First-principles data

TaNb₃Rh₄In₂ intermetallic in Amm2 by PBEsol => cell volume V 330.7 Å³, number of formula units Z 2
B1 indium nitride by PBE => volume of the unit cell 106.9 Å³, number of formula units Z 4
Fe3CoNi8 in Pmmm by MACE-MPA-0 (machine-learned potential) => unit cell volume 134.2 Å³, number of formula units Z 1
hexagonal Mn₅Si₃ in P6₃/mcm by r2SCAN => unit-cell volume (Z = 2) 202.4 Å³
LaZnPN in R3m by BLYP => cell volume V (hexagonal axes) 253.9 Å³, number of atoms in the cell 12
lanthanum tantalum rhodium germanide (La₂TaRh₃Ge₄) in P-4m2 by r2SCAN => volume of the unit cell (Z = 1) 192.5 Å³
tantalum vanadium nitride (TaV₂N₂) in P6₃/mmc by r2SCAN => volume of the conventional unit cell (Z = 2) 107.8 Å³
sulvanite-type Cu3VTe4 in P-43m by r2SCAN => unit cell volume 205.9 Å³, number of atoms in the cell 8
niobium arsenide in I4₁md by r2SCAN => unit cell volume (Z = 4) 140.6 Å³, volume per atom 17.57 Å³
Mo₂PtNi intermetallic in Pmm2 by HSE06 => unit cell volume (4 atoms) 55.77 Å³
PbGeSe2 in R-3m by r2SCAN+rVV10 => volume of the unit cell (hexagonal axes) 303.6 Å³, number of formula units Z 3, volume per atom 25.30 Å³
HfGeTe₄ in Cmc2₁ by r2SCAN+rVV10 => unit-cell volume (24 atoms) 711.8 Å³
Co₇Al intermetallic in Fm-3m by r2SCAN => volume of the conventional unit cell (32 atoms) 355.5 Å³
SrSbH in P2₁/m by r2SCAN+rVV10 => unit cell volume (6 atoms) 153.6 Å³
tantalum vanadium nitride (TaV₃N₄) in R-3m by LDA => unit-cell volume (hexagonal axes) 212.3 Å³, number of formula units Z 3, volume per atom 8.847 Å³
platinum iridium sulfide (PtIr₅S₈) in F-43m by r2SCAN => unit cell volume 958.2 Å³, number of formula units Z 4
CsNaNiH6 in P312 by r2SCAN => unit cell volume (Z = 1) 140.5 Å³
rhombohedral lithium niobate in R3c by r2SCAN => unit cell volume (hexagonal axes) 317.4 Å³, number of formula units Z 6
AuGaSiF₆ in P2₁/c by r2SCAN => cell volume (72 atoms) 1161 Å³
zinc beryllium selenide (ZnBe₂Se₃) in Pna2₁ by r2SCAN+rVV10 => volume of the conventional unit cell 449.0 Å³, number of formula units Z 4
KDyCdTe3 in Cmcm by r2SCAN+rVV10 => unit-cell volume 806.9 Å³, number of formula units Z 4
niobium cobalt arsenide (NbCo₂As₃) in C2/m by r2SCAN+rVV10 => volume of the unit cell (24 atoms) 360.7 Å³
indium gold antimonide (In₂AuSb₃) in P-3m1 by MACE-MPA-0 (machine-learned potential) => unit cell volume (Z = 1) 165.0 Å³, volume per atom 27.51 Å³
TlBi2As2 in R-3m by rev-vdW-DF2 => volume of the conventional unit cell (hexagonal axes) 415.1 Å³, number of formula units Z 3, volume per atom 27.67 Å³